Formula  Symmetry  Functional  Result
LiBaAlSb2  I-4m2  r2SCAN meta-GGA  unit-cell volume 281.6 Å³; number of atoms in the cell 10
Bi2WO6  Aea2  PET-MAD-S 1.6 (machine-learned potential)  unit-cell volume 501.3 Å³; number of formula units Z 4
AgAlTe2  I-42d  DFT (PBE)  unit-cell volume 502.9 Å³; number of formula units Z 4; volume per atom 31.43 Å³
MgIn2  I4/mmm  mBEEF  unit-cell volume 141.8 Å³; number of atoms in the cell 6
V3Fe2CoSn3  P-62c  DFT (PBE)  unit-cell volume 281.2 Å³; number of atoms in the cell 18
LaLuAl2O6  Pmc21  r2SCAN meta-GGA  unit-cell volume 210.0 Å³; number of formula units Z 2; volume per atom 10.50 Å³
(NH4)2VOF4·H2O  P21/c  r2SCAN+U+rVV10  unit-cell volume (Z = 4) 639.2 Å³
HgS  R3m  PET-OMat-S (machine-learned potential)  unit-cell volume (hexagonal axes) 486.0 Å³; number of atoms in the cell 18
ordered In0.5Al0.5N  Cm  DFT (PBEsol)  unit-cell volume (16 atoms) 204.7 Å³
Hf5CN4  R-3m  SevenNet-0 (machine-learned potential)  unit-cell volume (hexagonal axes, Z = 3) 355.6 Å³
KTaB2O6  Cc  HSE06 hybrid DFT  unit-cell volume (Z = 4) 549.2 Å³
PbSi3C3Sn  P3m1  rev-vdW-DF2  unit-cell volume (16 atoms) 249.7 Å³